Computed values

PET-OMat-S (machine-learned potential) predicts that VAgP2 (space group R-3m) has a cell volume V (hexagonal axes, Z = 3) of 185.5 Å³.

DFT (PBE) predicts that Re2WB (space group Cmcm) has a cell volume V (16 atoms) of 204.5 Å³.

r2SCAN+U gives Li2Co2VO8As (space group Amm2) a cell volume V (Z = 2) of 299.3 Å³.

r2SCAN meta-GGA predicts that VMnN2 (space group C2/m) has a cell volume V of 74.64 Å³ and a number of formula units Z of 2.

PET-OMat-S (machine-learned potential) gives Hf3ZrCN3 (space group R3m) a cell volume V (hexagonal axes) of 288.4 Å³ and a number of formula units Z of 3.

r2SCAN meta-GGA gives Ti6Zn2AlIn3 (space group I4mm) a cell volume V (24 atoms) of 412.9 Å³.

DFT (PBEsol) gives GaHf2N (space group R-3m) a cell volume V (hexagonal axes, 12 atoms) of 181.4 Å³ and a volume per atom of 15.12 Å³.

PBE+U predicts that Cr4Co3AgO12 (space group Im-3) has a cell volume V of 404.0 Å³ and a number of atoms in the cell of 40.

PET-OMat-S (machine-learned potential) predicts that B2AsSb (space group P-4m2) has a cell volume V (4 atoms) of 64.62 Å³.

DFT (PBEsol) predicts that Ni6Rh3Co3Zr4 (space group Fmmm) has a cell volume V (Z = 4) of 845.3 Å³.

PET-OMat-S (machine-learned potential) predicts that PtCoSi (space group F-43m) has a cell volume V (12 atoms) of 167.5 Å³.

PET-MAD-S 1.6 (machine-learned potential) predicts that ordered Ge1.5Si1.5N4 (space group Imm2) has a cell volume V (28 atoms) of 252.4 Å³.

r2SCAN meta-GGA gives InNi16Ca2 (space group R3m) a cell volume V (hexagonal axes) of 726.8 Å³, a number of atoms in the cell of 57 and a volume per atom of 12.75 Å³.

DFT (PBEsol) gives CdHg2Se2 (space group R-3m) a cell volume V (hexagonal axes, Z = 3) of 378.6 Å³.

PET-OMat-S (machine-learned potential) predicts that AlScGa3InN6 (space group R3) has a cell volume V (hexagonal axes) of 456.1 Å³ and a number of formula units Z of 3.

vdW-DF2 gives NiPdSi (space group P4/nmm) a cell volume V of 83.93 Å³ and a number of formula units Z of 2.

HSEsol predicts that VMo (space group Pm-3m) has a cell volume V (Z = 1) of 27.55 Å³ and a volume per atom of 13.77 Å³.

r2SCAN meta-GGA gives Al2Ga3N5 (space group P2_1) a cell volume V of 219.6 Å³ and a number of formula units Z of 2.

r2SCAN meta-GGA predicts that Ca3In2O6 (space group Pmc21) has a cell volume V (44 atoms) of 583.4 Å³.

DFT (PBEsol) gives SiGe (space group I-4m2) a cell volume V of 66.48 Å³, a number of formula units Z of 2 and a volume per atom of 16.62 Å³.

PET-OMAD-S (machine-learned potential) gives ordered Mg0.75Hg0.25Te (space group P-43m) a cell volume V of 269.0 Å³, a number of atoms in the cell of 8 and a volume per atom of 33.62 Å³.

Stillinger-Weber (force field) gives ordered Cd0.25Hg0.75S (space group R3m) a cell volume V (hexagonal axes) of 601.4 Å³ and a number of atoms in the cell of 24.

Tersoff (force field) gives Ge2Si3 (space group Imma) a cell volume V of 420.4 Å³ and a number of atoms in the cell of 20.

r2SCAN meta-GGA predicts that Ag5PtCa6 (space group Cmmm) has a cell volume V (24 atoms) of 580.1 Å³.

r2SCAN meta-GGA predicts that Ga2CaLi3 (space group C2/m) has a cell volume V of 463.9 Å³ and a number of formula units Z of 4.

MACE-MPA-0 (machine-learned potential) gives AuLi3S2 (space group R32) a cell volume V (hexagonal axes) of 409.2 Å³, a number of formula units Z of 3 and a volume per atom of 22.73 Å³.

rVV10 predicts that Mo2WNbTe8 (space group P-6m2) has a cell volume V (12 atoms) of 323.6 Å³.

rev-vdW-DF2 gives SnSi4C3Ge2 (space group R3m) a cell volume V (hexagonal axes, 30 atoms) of 446.4 Å³.

r2SCAN+rVV10 gives ReNb15In16O48 (space group R3) a cell volume V (hexagonal axes, 240 atoms) of 3910 Å³.

DFT (PBE) gives AgSrP (space group P6_3/mmc) a cell volume V (6 atoms) of 142.3 Å³.

r2SCAN meta-GGA predicts that Pb13Cu2Pd11Zr13 (space group P1) has a cell volume V (Z = 2) of 1719 Å³.

HSE06 hybrid DFT predicts that Cu2Ti (space group Cmcm) has a cell volume V (Z = 4) of 159.4 Å³.